Calculated properties

We ran r2SCAN meta-GGA on GaAl$_{4}$N$_{5}$ (I$\bar{4}$m2) and found that its cell volume V (20 atoms) is 212.2 Å³.

We ran r2SCAN+D3(BJ)-ATM on ZnPd$_{5}$As (P4/mmm) and found that its unit-cell volume (Z = 1) is 106.6 Å³.

We ran DFT-LDA on CoCuAl2 (Imm2) and found that its cell volume V (Z = 2) is 94.54 Å³.

We ran r2SCAN meta-GGA on monoclinic Ag2PbTiF8 (P2/m) and found that its volume of the unit cell (Z = 1) is 180.2 Å³.

When Hg$_{3}$MgS$_{4}$ (C2/m) is calculated with DFT-LDA, the unit-cell volume is 321.9 Å³ and the number of atoms in the cell is 16.

We ran r2SCAN+rVV10 on CuI$_{2}$Cl$_{4}$ (Iba2) and found that its unit cell volume (28 atoms) is 814.5 Å³.

We ran r2SCAN meta-GGA on Zn$_{3}$CaO$_{4}$ (I$\bar{4}$2m) and found that its unit cell volume (16 atoms) is 208.8 Å³.

When Al$_{2}$Pd$_{4}$TiSc (P4/mmm) is calculated with DFT (PBEsol), the volume of the conventional unit cell is 121.6 Å³ and the number of atoms in the cell is 8.

When Be$_{3}$Y$_{4}$O$_{9}$ (R3) is calculated with r2SCAN meta-GGA, the conventional cell volume (hexagonal axes, Z = 3) is 551.5 Å³.

When NbTaRu$_{2}$Ba$_{4}$O$_{12}$ (I4/mmm) is calculated with MACE-MPA-0 (machine-learned potential), the cell volume is 561.0 Å³ and the number of formula units Z is 2.

When TiVCuO$_{4}$ (C2/m) is calculated with PBE+U, the conventional cell volume is 312.2 Å³ and the number of formula units Z is 4.

We ran PET-OMat-S (machine-learned potential) on Sn$_{2}$Ge$_{3}$Se$_{2}$Te$_{3}$ (Cm) and found that its volume of the unit cell is 573.4 Å³, its number of formula units Z is 2 and its volume per atom is 28.67 Å³.